LDA predicts that CN3Ti8 (C222) has a unit-cell volume of 294.7 Å³ and a number of formula units Z of 2.
optPBE-vdW gives 2H-NbS2 (P63/mmc) a volume of the conventional unit cell (Z = 2) of 122.5 Å³.
MACE-MPA-0 (machine-learned potential) predicts that Nb3O8Ti (Immm) has a cell volume V (Z = 2) of 284.8 Å³.
r2SCANh gives Cu18O36SbSc17 (P-3m1) a unit cell volume (Z = 1) of 923.8 Å³ and a volume per atom of 12.83 Å³.